Sr4GeSi (R-3m)
functional: r²SCAN shifted to the HSE06 gap
refractive index at 589 nm (across c): 3.88
refractive index at 589 nm (along c): 3.89

film of FeNi3(110) (Pm-3m) on Ag2O(110) (Pn-3m)
functional: r²SCAN+rVV10
shortest distance across: 1.79 Å
interface dipole: -0.12 eV

CaAl2Te4 (Cccm)
functional: r²SCAN+rVV10
mean electron mass: 0.32 electron masses

Ga2In9Mg (P4/mmm, no. 123), neutral point defect V_{In} (site 3 of 4), 24-atom host supercell
functional: GGA-PBEsol
density of states within about 0.4 eV of the Fermi level: 0.468 states/eV per atom

Sn2InCa8 (C2/m, no. 12)
functional: r²SCAN
resistivity times mean free path along worst axis: 69.3 ×10⁻¹⁶ Ω m²
spin polarisation of current: 11 %

SrBaO2 (P4/mmm, no. 123)
functional: r²SCAN
volume: 19.4 Å³ per atom

Hf4GeC2S (P-6m2)
functional: r²SCAN
states at Fermi level with spin-orbit coupling: 0.34 per eV per atom

Ti2ZrCrS6 (R3, no. 146)
functional: HSE06
computed band gap: 0.24 eV